orthorhombic La₄Rh₃Ge [Pmm2]
functional: r2SCAN
lanthanum 5d density of states at the Fermi energy per eV per lanthanum atom: 0.54
lanthanum 4f density of states at the Fermi energy per eV per lanthanum atom: 0.058
rhodium 4d density of states at the Fermi energy per eV per rhodium atom: 0.21
germanium 4s density of states at the Fermi energy per eV per germanium atom: 0.009
germanium 4p density of states at the Fermi energy per eV per germanium atom: 0.43

ZnInAlTe4 [I-4]
functional: r2SCAN+rVV10
∂Eg/∂p: -67.1 meV/GPa
theoretical volume deformation potential of the band gap aV: 2.33 eV
inverse volume compressibility: 34.8 GPa